C24H34N4O6 [#2] / r2SCAN+rVV10 / conventional cell volume 554.9 Å³ / number of formula units Z 1 / volume per atom 8.160 Å³
Rh3Cd2In [#123] / DFT-HSE06 / volume of the conventional unit cell (6 atoms) 97.64 Å³
ZrAuAg2 [I-4m2] / PET-OMAD-S (machine-learned potential) / cell volume (8 atoms) 142.3 Å³
δ-TaN / DFT-PBE / volume of the unit cell (Z = 4) 86.09 Å³
CsCl-type HfPt / DFT (LDA) / conventional cell volume 34.85 Å³ / number of atoms in the cell 2
ordered Co6Hf0.5Ti0.5Si4 [#187] / PET-OMat-S (machine-learned potential) / cell volume V (22 atoms) 259.1 Å³
AlAsO4 [#65] / PET-MAD-S 1.6+D3(BJ) (machine-learned potential) / unit cell volume 106.6 Å³ / number of atoms in the cell 12
Na5Mn6O12 [P1] / PBE+U / cell volume 266.1 Å³ / number of formula units Z 1 / volume per atom 11.57 Å³
HgZnSe2 [#6] / PET-OMAD-S (machine-learned potential) / unit-cell volume 101.5 Å³ / number of formula units Z 1 / volume per atom 25.37 Å³
C10H10Br4Cl2N2O2U [#2] / r2SCAN+rVV10 / unit cell volume (Z = 1) 466.6 Å³
LaYS3 [#63] / DFT-PBEsol / unit cell volume 471.8 Å³ / number of formula units Z 4 / volume per atom 23.59 Å³
SrAl2ZrO6 [#155] / DFT-PBE / cell volume V (hexagonal axes, 30 atoms) 315.8 Å³ / volume per atom 10.53 Å³